the V-Mn-Al compound VMnAl2 (P4/mmm, tetragonal) was studied in PET-OMat-S (machine-learned potential), where its unit-cell volume (Z = 1) equals 55.25 Å³ and its volume per atom equals 13.81 Å³.
Within HSE06, caesium metaarsenite (P3_121, trigonal) is found to have a volume of the conventional unit cell of 277.3 Å³ and a number of atoms in the cell of 12.
the Cu-In compound CuIn (R-3m, rhombohedral) was studied in PBE, where its volume of the unit cell (hexagonal axes, Z = 3) equals 111.7 Å³.
SrSiP2 (I-42d, tetragonal) was studied in r2SCAN, where its unit cell volume (16 atoms) equals 367.7 Å³.